Simulation summary

SevenNet-0 (machine-learned potential) gives ScPd₄Au (space group F4̄3m, no. 216) a cell volume of 411.2 Å³ and a number of atoms in the cell of 24.